| compound | space group | functional | result |
|---|---|---|---|
| TaNi₅ | Cmmm | r2SCAN+rVV10 | unit cell volume (Z = 2) 136.5 Å³ |
| antiperovskite Sr3SnO | Pm-3m | HSE06 hybrid DFT | unit cell volume 137.2 Å³; number of atoms in the cell 5 |